## Ba2MoO3F4 [Cc]
DFT-r2SCAN results
highest phonon frequency ω_max: 954 cm^-1
frequency of the uppermost LO branch as q → 0: 952 cm^-1
DOS-weighted average phonon frequency ω_av: 278 cm^-1
first-moment Debye temperature: 533 K
width of the largest phonon bandgap: 131 cm^-1
energy of zero-point lattice vibrations: 51.7 meV per atom

## K2UAs2O9 [Pmmn, orthorhombic]
r²SCAN shifted to the HSE06 gap results
static refractive index n(0): 1.67
ion-clamped dielectric constant: 2.80
refractive index at 589 nm: 1.69
long-wavelength birefringence: 0.070
birefringence at 589 nm: 0.068
ν_d: 47

## PbNiPdO4 [Imma, orthorhombic]
r²SCAN+U results
E(VB) − E(VB−1) in the spin channel of the valence-band maximum: 0.00 eV

## zircon (ZrSiO4), O vacancy paired with a substitutional Y impurity at the Zr site (V_O–Y_Zr)
DFT-r2SCAN results
binding energy ((Y_Zr–V_O)^{•} formed from Y_Zr′ + V_O^{••}, positive = bound): 0.89 eV
binding energy ((Y_Zr–V_O)′ formed from Y_Zr′ + V_O^{×}, positive = bound): 0.27 eV